Calculated properties

r2SCAN run on SnSiTe3 (P-31m) finished: density of states within about 0.2 eV of the Fermi level = 0.382 states/eV per atom
r2SCAN run on LaRu2Zn2C (P4/mmm) finished: density of states within about 0.2 eV of the Fermi level = 0.456 states/eV per atom, shear modulus (Hill average) = 90.95 GPa, Young's modulus (Hill average) = 228.6 GPa, elastic constant C11 = 339.4 GPa, elastic constant C12 = 103.7 GPa, elastic constant C13 = 80.51 GPa